Simulation summary

1. m-HfO<sub>2</sub>, silicon–strontium defect pair (Si<sub>Hf</sub>–Sr<sub>Hf</sub>): PBE0 (remark: some electrons of Si_Hf–Sr_Hf(-4) may be the host's own) (-2/-4) transition level above the valence band 5.85 eV
2. double perovskite IrCuLa<sub>2</sub>O<sub>6</sub> (P-1, triclinic): r²SCAN+U ω<sub>p</sub> 0.26 eV, √⟨v_F²⟩ 0.91 ×10⁵ m/s, electrical resistivity times electron MFP 705 ×10⁻¹⁶ Ω m², plasma frequency along the direction where it is lowest 0.20 eV, maximum plasma frequency 0.34 eV, best-axis ρλ 469 ×10⁻¹⁶ Ω m²
3. Zn<sub>2</sub>Si<sub>2</sub>As<sub>3</sub>P (C2, monoclinic): DFT-r2SCAN formation energy relative to the convex hull 4 meV per atom, E<sub>coh</sub> 3.34 eV per atom, ρ 4.42 g/cm3
4. Sc<sub>4</sub>Sb<sub>2</sub>GeP (P-3m1, trigonal): DFT-r2SCAN ρ 4.845 g/cm3, mean nearest-neighbor separation 2.775 angstrom, lattice parameter a 3.912 angstrom, lattice constant c 13.63 angstrom, mean distance d<sub>avg</sub> of the 6 nearest atoms from the Ge site 2.751 angstrom
5. W<sub>5</sub>TaTi<sub>2</sub> (C2/m, monoclinic): DFT-r2SCAN formation energy 0.0 eV per atom
6. AlZn<sub>2</sub>AgO<sub>4</sub> (I-42m, tetragonal): DFT-PBEsol (remark: doubtful: the gap is so narrow that the bands may be inverted) conduction-band effective mass 0.21 m0
7. Nb<sub>4</sub>MgNa<sub>2</sub>O<sub>8</sub> (P2/m, monoclinic), (001)-oriented surface: DFT-r2SCAN (remark: may be polar) surface energy γ 1.9 J/m^2
8. MgMo4Rh5 (P4/mmm): DFT-r2SCAN Mo-4d N(E<sub>F</sub>) per eV per Mo atom 0.67, Rh-4d N(E<sub>F</sub>) per eV per Rh atom 0.38
9. BaYMn2O5 (P4/nmm): r²SCAN+U distance between the nearest manganese and oxygen atoms 1.94 angstrom, distance between the nearest yttrium and oxygen atoms 2.42 angstrom, distance between the nearest barium and oxygen atoms 2.78 angstrom
10. Tl2TeSe2 (C2/c): r²SCAN+rVV10 mean Bader charge on thallium atoms 0.49 e, mean Bader charge on tellurium atoms -0.18 e, mean Bader charge on selenium atoms -0.40 e
11. Pt, at a temperature of 300 K: DFT-r2SCAN third-order force as a percentage of the second-order force for classical thermal displacements 16, percent 4-phonon contribution to τ⁻¹ of heat-carrying phonons 9, tunnelling contribution as a percentage of thermal conductivity 0.00
12. ScV2Ga4 (I4/mmm): DFT-r2SCAN d<sub>NN</sub>(Ga–Ga) 2.57 angstrom, d<sub>NN</sub>(V–V) 2.62 angstrom, distance between the nearest scandium and gallium atoms 2.75 angstrom
13. BiAuCa<sub>2</sub> (Fm-3m, cubic), (001) in-plane biaxial strain of -2.25%, no out-of-plane cell relaxation: SOGGA lowest q = 0 optical phonon frequency ν<sub>opt</sub> (minus sign if imaginary) 41.90 cm-1
14. Rh<sub>2</sub>SrF<sub>11</sub> (I4/mcm, tetragonal), (112)-oriented surface, outermost layer F, subsurface 2 F, 2 F and Rh: DFT-r2SCAN azimuthally averaged tensile surface stress 0.8 N/m
15. BeCd<sub>3</sub>N<sub>2</sub>O (P4/mmm, tetragonal), at the lattice parameters of Ca<sub>3</sub>BeN<sub>2</sub>O: SCAN calculated energy band gap 0.0 eV
16. CrRu2Rh6 (C2/m): SevenNet-0 (machine-learned potential) B<sub>0</sub> 242 GPa
17. Ta<sub>2</sub>AlO<sub>6</sub> (Cmmm, orthorhombic), nonmagnetic calculation: DFT-HSE06 V/N 11 Å^3/atom
18. Nb<sub>2</sub>Zr (P6<sub>3</sub>/mmc, hexagonal): DFT-r2SCAN G 30.4 GPa, Young modulus 85.3 GPa, Poisson's ratio σ 0.40, ρ 7.65 g/cm3, bulk modulus B 145 GPa, universal anisotropy index (5G_V/G<sub>R</sub> + K<sub>V</sub>/K<sub>R</sub> − 6) 0.11
19. PtCrZr<sub>2</sub> (P4/mmm, tetragonal): DFT-r2SCAN EFG V<sub>zz</sub> (Zr) 1.32 ×10²¹ V/m², zirconium electric field gradient (EFG) asymmetry parameter 0.00, magnitude of the Zr quadrupole coupling constant 5.61 MHz, highest ν<sub>NQR</sub>(Zr) 1.68 MHz, EFG V<sub>zz</sub> (Cr) 3.19 ×10²¹ V/m², chromium electric field gradient (EFG) asymmetry parameter 0.00
20. C<sub>4</sub>H<sub>4</sub>N<sub>2</sub>OS (P2<sub>1</sub>/c, monoclinic): r²SCAN+rVV10 m* of holes at 11° from the c-axis 9.8 m0, effective hole mass parallel to b 13 m0, m<sub>h</sub> at 11° to the (100) plane normal 27 m0
21. Mg2Pd8Te (Immm): DFT-r2SCAN ω<sub>p</sub> 3.85 eV, √⟨v_F²⟩ 5.34 ×10⁵ m/s, electrical resistivity times electron MFP 18.5 ×10⁻¹⁶ Ω m², plasma frequency along the direction where it is lowest 3.62 eV, maximum plasma frequency 4.04 eV, best-axis ρλ 16.9 ×10⁻¹⁶ Ω m²
22. SnSrS<sub>3</sub> (Pnma, orthorhombic): DFT-r2SCAN Δa/a<sub>0</sub> in percent at a ΔV/V<sub>0</sub> of 1% 0.51, relative change in lattice constant b (%) for a volume expansion of 1% 0.24, percent c-axis strain at 1% volumetric strain 0.25
23. Au<sub>2</sub>AgRbSe<sub>2</sub> (C2/m, monoclinic): PET-OMat-S (machine-learned potential) (remark: without LO-TO splitting) maximum zone-center phonon frequency (no LO-TO splitting) 239 cm-1
24. Cs2MoC2O4S5 (Pna21): DFT-HSE06 calculated energy band gap 2.5 eV